First-principles data

When triclinic C₁₆H₂₂ORu (P-1) is calculated with r2SCAN+rVV10, the electrons per atom (filled shells, Ru 4d) is 6.8, the band centre from the valence band top (filled shells, Ru 4d) is -1.65 eV, the electrons per atom (filled shells, H 1s) is 0.7, the band centre from the valence band top (filled shells, H 1s) is -5.54 eV, the electrons per atom (filled shells, C 2p) is 2.9 and the band centre from the valence band top (filled shells, C 2p) is -5.00 eV.

When orthorhombic LaSnSb₃ (Pbcm) is calculated with r2SCAN+rVV10, the electrons per atom (filled shells, La 5d) is 2.2, the band centre from the Fermi level (filled shells, La 5d) is -2.78 eV, the electrons per atom (filled shells, La 4f) is 0.2, the band centre from the Fermi level (filled shells, La 4f) is -1.59 eV, the electrons per atom (filled shells, Sn 5s) is 1.8 and the band centre from the Fermi level (filled shells, Sn 5s) is -6.48 eV.

We ran r2SCAN meta-GGA on hexagonal Zr₅FeSn₃ (P6₃/mcm) and found that its electrons per atom (filled shells, Zr 4d) is 3.2, its band centre from the Fermi level (filled shells, Zr 4d) is -1.68 eV, its electrons per atom (filled shells, Fe 3d) is 6.7, its band centre from the Fermi level (filled shells, Fe 3d) is -2.22 eV, its electrons per atom (filled shells, Sn 5s) is 1.3 and its band centre from the Fermi level (filled shells, Sn 5s) is -7.78 eV.

When rhombohedral Pd₃Pb₂S₂ (R-3m) is calculated with r2SCAN meta-GGA, the electrons per atom (filled shells, S 3p) is 4.5 and the band centre from the Fermi level (filled shells, S 3p) is -3.74 eV.

We ran r2SCAN meta-GGA on SrPd3P (Cm) and found that its electrons per atom (filled shells, Pd 4d) is 9.4, its band centre from the Fermi level (filled shells, Pd 4d) is -3.05 eV, its electrons per atom (filled shells, P 3p) is 3.8 and its band centre from the Fermi level (filled shells, P 3p) is -4.39 eV.

We ran r2SCAN meta-GGA on rhombohedral Ac₃BiSn₄O₁₄ (R-3m) and found that its electrons per atom (filled shells, O 2p) is 4.9 and its band centre from the valence band top (filled shells, O 2p) is -1.75 eV.

When trigonal C₂H₅CuINS (P31c) is calculated with r2SCAN+rVV10, the electrons per atom (filled shells, C 2p) is 2.7, the band centre from the valence band top (filled shells, C 2p) is -6.41 eV, the electrons per atom (filled shells, S 3p) is 4.4, the band centre from the valence band top (filled shells, S 3p) is -3.90 eV, the electrons per atom (filled shells, I 5p) is 5.6 and the band centre from the valence band top (filled shells, I 5p) is -2.30 eV.

When tetragonal SrPd₂SiP (I4mm) is calculated with r2SCAN meta-GGA, the electrons per atom (filled shells, Pd 4d) is 9.3, the band centre from the Fermi level (filled shells, Pd 4d) is -3.49 eV, the electrons per atom (filled shells, Si 3p) is 2.9, the band centre from the Fermi level (filled shells, Si 3p) is -3.59 eV, the electrons per atom (filled shells, P 3p) is 4.0 and the band centre from the Fermi level (filled shells, P 3p) is -3.71 eV.

We ran r2SCAN meta-GGA on Eu2SiS4 (P21/m) and found that its electrons per atom (filled shells, Eu 5d) is 1.3, its electrons per atom (filled shells, Eu 4f) is 7.0, its band centre from the valence band top (filled shells, Eu 4f) is -0.23 eV, its electrons per atom (filled shells, Si 3p) is 2.2, its electrons per atom (filled shells, S 3p) is 4.7 and its band centre from the valence band top (filled shells, S 3p) is -4.43 eV.

We ran r2SCAN meta-GGA on rhombohedral TiMoC₂ (R-3m) and found that its electrons per atom (filled shells, Ti 3d) is 2.7, its band centre from the Fermi level (filled shells, Ti 3d) is -4.02 eV, its electrons per atom (filled shells, Mo 4d) is 4.9, its electrons per atom (filled shells, C 2p) is 3.3 and its band centre from the Fermi level (filled shells, C 2p) is -4.44 eV.

When Sb3O4F (P21/c) is calculated with r2SCAN meta-GGA, the electrons per atom (filled shells, Sb 5s) is 1.5, the band centre from the valence band top (filled shells, Sb 5s) is -6.01 eV, the electrons per atom (filled shells, Sb 5p) is 1.5, the band centre from the valence band top (filled shells, Sb 5p) is -3.51 eV, the electrons per atom (filled shells, O 2p) is 5.0 and the band centre from the valence band top (filled shells, O 2p) is -3.19 eV.

When Rb4MnBr6 (R-3c) is calculated with r2SCAN+U+rVV10, the electrons per atom (filled shells, Rb 4p) is 6.0, the band centre from the valence band top (filled shells, Rb 4p) is -9.47 eV, the electrons per atom (filled shells, Mn 3d) is 5.2, the band centre from the valence band top (filled shells, Mn 3d) is -3.02 eV, the electrons per atom (filled shells, Br 4p) is 5.7 and the band centre from the valence band top (filled shells, Br 4p) is -1.36 eV.

We ran r2SCAN+U on trigonal NiInPuO₆ (P-31c) and found that its electrons per atom (filled shells, Pu 6d) is 1.6, its band centre from the valence band top (filled shells, Pu 6d) is -3.88 eV, its electrons per atom (filled shells, Pu 5f) is 4.7, its band centre from the valence band top (filled shells, Pu 5f) is -2.08 eV, its electrons per atom (filled shells, O 2p) is 4.6 and its band centre from the valence band top (filled shells, O 2p) is -2.50 eV.

When hexagonal CePt₂Zn (P6₃/mmc) is calculated with r2SCAN meta-GGA, the electrons per atom (filled shells, Ce 5d) is 2.4, the band centre from the Fermi level (filled shells, Ce 5d) is -2.90 eV, the electrons per atom (filled shells, Ce 4f) is 1.1, the band centre from the Fermi level (filled shells, Ce 4f) is -0.64 eV, the electrons per atom (filled shells, Pt 5d) is 9.1 and the band centre from the Fermi level (filled shells, Pt 5d) is -3.22 eV.

We ran r2SCAN meta-GGA on MgMoO4·H2O (P-1) and found that its electrons per atom (filled shells, Mo 4d) is 3.4, its band centre from the valence band top (filled shells, Mo 4d) is -3.42 eV, its electrons per atom (filled shells, O 2p) is 4.9, its band centre from the valence band top (filled shells, O 2p) is -2.01 eV, its electrons per atom (filled shells, H 1s) is 0.3 and its band centre from the valence band top (filled shells, H 1s) is -6.56 eV.

We ran r2SCAN meta-GGA on triclinic Yb₂Te₂S₂O₁₃ (P-1) and found that its electrons per atom (filled shells, Yb 5d) is 1.2, its band centre from the valence band top (filled shells, Yb 5d) is -3.69 eV, its electrons per atom (filled shells, Yb 4f) is 13, its band centre from the valence band top (filled shells, Yb 4f) is -1.27 eV, its electrons per atom (filled shells, Te 5s) is 1.3 and its band centre from the valence band top (filled shells, Te 5s) is -7.77 eV.

When C26H36MnN2O14 (P-1) is calculated with r2SCAN+rVV10, the electrons per atom (filled shells, N 2p) is 3.3, the band centre from the valence band top (filled shells, N 2p) is -4.81 eV, the electrons per atom (filled shells, H 1s) is 0.5, the band centre from the valence band top (filled shells, H 1s) is -7.55 eV, the electrons per atom (filled shells, Mn 3d) is 5.2 and the band centre from the valence band top (filled shells, Mn 3d) is -1.62 eV.

We ran r2SCAN meta-GGA on Sc5ZrPt4 (P4/mmm) and found that its electrons per atom (filled shells, Sc 3d) is 1.8, its band centre from the Fermi level (filled shells, Sc 3d) is -2.61 eV, its electrons per atom (filled shells, Zr 4d) is 3.3, its band centre from the Fermi level (filled shells, Zr 4d) is -0.96 eV, its electrons per atom (filled shells, Pt 5d) is 9.0 and its band centre from the Fermi level (filled shells, Pt 5d) is -3.82 eV.

We ran r2SCAN meta-GGA on orthorhombic Li₂Tm₃Ge₃ (Cmcm) and found that its electrons per atom (filled shells, Tm 5d) is 2.0, its band centre from the Fermi level (filled shells, Tm 5d) is -2.31 eV, its electrons per atom (filled shells, Ge 4s) is 1.4, its band centre from the Fermi level (filled shells, Ge 4s) is -8.56 eV, its electrons per atom (filled shells, Ge 4p) is 3.3 and its band centre from the Fermi level (filled shells, Ge 4p) is -2.36 eV.

We ran r2SCAN+rVV10 on monoclinic TlCe₄S₈ (C2/m) and found that its electrons per atom (filled shells, S 3p) is 4.5 and its band centre from the Fermi level (filled shells, S 3p) is -2.42 eV.

When monoclinic Cd₂Sn₂AsP₃ (C2) is calculated with r2SCAN+rVV10, the electrons per atom (filled shells, Cd 4d) is 10, the band centre from the valence band top (filled shells, Cd 4d) is -8.42 eV, the electrons per atom (filled shells, Sn 5s) is 1.3, the band centre from the valence band top (filled shells, Sn 5s) is -8.33 eV, the electrons per atom (filled shells, Sn 5p) is 2.2 and the electrons per atom (filled shells, As 4s) is 1.7.

We ran r2SCAN+rVV10 on triclinic C₄₆H₂₆Cl₆ (P-1) and found that its electrons per atom (filled shells, C 2p) is 3.0, its electrons per atom (filled shells, H 1s) is 0.7, its band centre from the valence band top (filled shells, H 1s) is -6.95 eV, its electrons per atom (filled shells, Cl 3p) is 5.1 and its band centre from the valence band top (filled shells, Cl 3p) is -4.72 eV.

We ran r2SCAN meta-GGA on monoclinic Mg₂Ag₈Sn (C2/m) and found that its electrons per atom (filled shells, Ag 4d) is 9.9, its band centre from the Fermi level (filled shells, Ag 4d) is -5.11 eV, its electrons per atom (filled shells, Sn 5s) is 1.7, its band centre from the Fermi level (filled shells, Sn 5s) is -7.47 eV, its electrons per atom (filled shells, Sn 5p) is 3.3 and its band centre from the Fermi level (filled shells, Sn 5p) is -3.34 eV.

When orthorhombic Sr₃Hf₂O₇ (Ccce) is calculated with r2SCAN meta-GGA, the electrons per atom (filled shells, Hf 5d) is 1.8, the band centre from the valence band top (filled shells, Hf 5d) is -2.70 eV, the electrons per atom (filled shells, O 2p) is 5.1 and the band centre from the valence band top (filled shells, O 2p) is -1.56 eV.

We ran r2SCAN meta-GGA on cubic Ba₂PdAg (Fm-3m) and found that its electrons per atom (filled shells, Ba 5p) is 6.0, its band centre from the Fermi level (filled shells, Ba 5p) is -14.25 eV, its electrons per atom (filled shells, Pd 4d) is 9.7, its band centre from the Fermi level (filled shells, Pd 4d) is -2.52 eV, its electrons per atom (filled shells, Ag 4d) is 9.9 and its band centre from the Fermi level (filled shells, Ag 4d) is -5.14 eV.

We ran r2SCAN meta-GGA on monoclinic La₈CoAu₂ (C2/m) and found that its electrons per atom (filled shells, Au 5d) is 9.4 and its band centre from the Fermi level (filled shells, Au 5d) is -4.92 eV.

When rhombohedral Sc₂Te₃ (R-3) is calculated with r2SCAN+rVV10, the electrons per atom (filled shells, Sc 3d) is 1.7, the band centre from the valence band top (filled shells, Sc 3d) is -2.52 eV, the electrons per atom (filled shells, Te 5s) is 1.8, the band centre from the valence band top (filled shells, Te 5s) is -10.99 eV, the electrons per atom (filled shells, Te 5p) is 4.6 and the band centre from the valence band top (filled shells, Te 5p) is -2.57 eV.

When orthorhombic CuInZrTe₂Se (Cmcm) is calculated with r2SCAN+rVV10, the electrons per atom (filled shells, Cu 3d) is 9.7, the band centre from the Fermi level (filled shells, Cu 3d) is -2.92 eV, the electrons per atom (filled shells, In 5s) is 1.8, the band centre from the Fermi level (filled shells, In 5s) is -3.87 eV, the electrons per atom (filled shells, In 5p) is 1.1 and the electrons per atom (filled shells, Zr 4d) is 2.9.

When triclinic C₁₆H₂₀Mo₆N₆NiO₂₂ (P-1) is calculated with r2SCAN+rVV10, the electrons per atom (filled shells, O 2p) is 4.8, the band centre from the valence band top (filled shells, O 2p) is -3.16 eV, the electrons per atom (filled shells, N 2p) is 3.4, the band centre from the valence band top (filled shells, N 2p) is -5.95 eV, the electrons per atom (filled shells, H 1s) is 0.6 and the band centre from the valence band top (filled shells, H 1s) is -6.77 eV.

We ran r2SCAN+rVV10 on monoclinic Ba₃InP (C2/m) and found that its electrons per atom (filled shells, Ba 5p) is 6.0, its band centre from the Fermi level (filled shells, Ba 5p) is -14.16 eV, its electrons per atom (filled shells, In 5s) is 1.5, its band centre from the Fermi level (filled shells, In 5s) is -5.00 eV, its electrons per atom (filled shells, In 5p) is 3.1 and its band centre from the Fermi level (filled shells, In 5p) is -0.99 eV.

We ran r2SCAN+rVV10 on rhombohedral PuH₂Cl (R-3m) and found that its electrons per atom (filled shells, Pu 6d) is 2.0, its electrons per atom (filled shells, Pu 5f) is 5.3, its band centre from the valence band top (filled shells, Pu 5f) is -0.79 eV, its electrons per atom (filled shells, H 1s) is 1.0, its band centre from the valence band top (filled shells, H 1s) is -3.69 eV and its electrons per atom (filled shells, Cl 3p) is 5.2.

When tetragonal YRh₂Al₂ (P4/nmm) is calculated with r2SCAN meta-GGA, the electrons per atom (filled shells, Y 4d) is 1.8, the band centre from the Fermi level (filled shells, Y 4d) is -2.70 eV, the electrons per atom (filled shells, Rh 4d) is 8.5, the band centre from the Fermi level (filled shells, Rh 4d) is -2.77 eV, the electrons per atom (filled shells, Al 3p) is 2.1 and the band centre from the Fermi level (filled shells, Al 3p) is -3.14 eV.